Calculated properties

| compound | space group | functional | result |
|---|---|---|---|
| LaY3 | #166 | r²SCAN | E_hull 23 meV/atom; E_coh per atom 4.05 eV per atom; N(E_F) 1.04 per eV per atom; bare Sommerfeld coefficient 9.80 mJ/(mol K²); density ρ 4.81 g/cm3 |
| Ag3Zn4 | #71 | r²SCAN | E_hull 29 meV/atom; E_coh per atom 2.09 eV per atom; N(E_F) 0.22 per eV per atom; bare Sommerfeld coefficient 3.64 mJ/(mol K²); density ρ 9.07 g/cm3 |
| NdCu2Si2 | #139 | r²SCAN | E_hull 0.0 meV/atom; N(E_F) 0.24 per eV per atom; bare Sommerfeld coefficient 2.80 mJ/(mol K²); density ρ 6.65 g/cm3 |
| Fe3Ni6Ga | #11 | r²SCAN | E_hull 27 meV/atom; E_coh per atom 4.63 eV per atom; N(E_F) 0.59 per eV per atom; bare Sommerfeld coefficient 13.9 mJ/(mol K²); density ρ 8.74 g/cm3 |
| LaTaIr | P4/nmm | r²SCAN | E_hull 67 meV/atom; E_coh per atom 6.92 eV per atom; N(E_F) 0.71 per eV per atom; bare Sommerfeld coefficient 5.01 mJ/(mol K²); density ρ 11.93 g/cm3; spin-orbit-corrected formation energy per atom -0.598 eV per atom |
| Sr2LaRh4Sn3 | P-4m2 | r²SCAN | E_hull 36 meV/atom; E_coh per atom 4.61 eV per atom; N(E_F) 0.48 per eV per atom; bare Sommerfeld coefficient 11.3 mJ/(mol K²); density ρ 7.63 g/cm3; spin-orbit-corrected formation energy per atom -0.704 eV per atom |
| Ti4GeC2P | #187 | r²SCAN | E_hull 32 meV/atom; E_coh per atom 6.16 eV per atom; N(E_F) 0.35 per eV per atom; bare Sommerfeld coefficient 6.56 mJ/(mol K²); density ρ 5.11 g/cm3 |
| SrMg5Sn2 | #71 | r²SCAN | E_hull 47 meV/atom; E_coh per atom 2.41 eV per atom; N(E_F) 0.28 per eV per atom; bare Sommerfeld coefficient 5.36 mJ/(mol K²); density ρ 3.50 g/cm3; spin-orbit-corrected formation energy per atom -0.301 eV per atom |
| TiCu2Au | #216 | r²SCAN | E_hull 81 meV/atom; E_coh per atom 4.13 eV per atom; N(E_F) 0.79 per eV per atom; bare Sommerfeld coefficient 7.44 mJ/(mol K²); density ρ 10.86 g/cm3; spin-orbit-corrected formation energy per atom -0.184 eV per atom |
| VFe6Al5 | P2/m | r²SCAN | E_hull 70 meV/atom; E_coh per atom 4.40 eV per atom; N(E_F) 0.45 per eV per atom; bare Sommerfeld coefficient 12.7 mJ/(mol K²); density ρ 5.93 g/cm3 |
| ScAu2Si | #63 | r²SCAN | E_hull 56 meV/atom; E_coh per atom 4.48 eV per atom; N(E_F) 0.35 per eV per atom; bare Sommerfeld coefficient 3.32 mJ/(mol K²); density ρ 11.07 g/cm3; spin-orbit-corrected formation energy per atom -0.629 eV per atom |
| ZrNiSb | #62 | r²SCAN | E_hull 42 meV/atom; E_coh per atom 4.98 eV per atom; N(E_F) 0.48 per eV per atom; bare Sommerfeld coefficient 3.36 mJ/(mol K²); density ρ 8.45 g/cm3; spin-orbit-corrected formation energy per atom -0.683 eV per atom |